Calculated properties

Within r2SCAN, TaVP4 in Cm is found to have an absorption of a small sphere in water (400 to 700 nm) of 7.0 μm²/μm³ and an absorption of a small sphere in water (700 to 1350 nm) of 2.7 μm²/μm³.
USc<sub>3</sub>K<sub>3</sub>Se<sub>8</sub> in R-3m was studied in r²SCAN+rVV10, where its hole mass (in the ab plane) equals 0.76 m_e and its hole mass (along c) equals 29 m_e.
Li3AgLu4Se8 in P-3m1 was studied in PET-OMat-S (machine-learned potential), where its lowest optical phonon at the zone centre (negative if imaginary) equals 36.53 cm⁻¹.
A B<sub>In</sub> center in In<sub>3</sub>Ru in P4<sub>2</sub>/mnm (site 4c at 0 0.5 0, in the growth that favours it most) was studied in r²SCAN with HSE06 band edges, where its formation energy with Fermi level in mid gap equals 2.04 eV.
ordered Hf<sub>0.75</sub>Ti<sub>0.25</sub> in Imm2 was studied in r2SCAN, where its reflectance (450 nm) equals 55 %, its reflectance (550 nm) equals 61 %, its reflectance (633 nm) equals 58 % and its reflectance (650 nm) equals 57 %.
ordered Sn<sub>0.1</sub>Ge<sub>0.1</sub>Si<sub>0.8</sub> in Imm2 was studied in revTPSS, where its formation energy equals 0.1 eV per atom.
Within r2SCAN, Ag<sub>4</sub>Zr<sub>3</sub> in I4/mmm is found to have a volume of 20 Å³ per atom.
Within r²SCAN with HSE06 band edges, a V<sub>Ho</sub> center in xenotime-type holmium(III) arsenate (in the growth that favours it most) (remark: further charges may be stable) is found to have a formation energy with Fermi level at valence band top (charge +1) of 5.92 eV, a formation energy with Fermi level at valence band top (charge 0) of 7.45 eV, a formation energy with Fermi level at valence band top (charge -1) of 8.80 eV, a formation energy with Fermi level at valence band top (charge -2) of 10.32 eV and a formation energy with Fermi level at valence band top (charge -3) of 12.77 eV.
Within r2SCAN, YbKRb<sub>2</sub>F<sub>6</sub> in P2<sub>1</sub>/c is found to have a net magnetic moment of 0.1 μB per atom.
IrCaF<sub>6</sub> in R-3 was studied in r2SCAN, where its shear modulus equals 12 GPa and its Young's modulus equals 29 GPa.
Within r²SCAN+U, CoBaO<sub>2</sub> in P3<sub>1</sub>21 is found to have a formation energy of -2.1 eV per atom.
Within r²SCAN+rVV10, tetragonal HfO<sub>2</sub>(001) with a hexagonal NiSb(10-10) overlayer (remark: this method failed a lab check: work of separation) is found to have a work of separation of 0.34 J/m².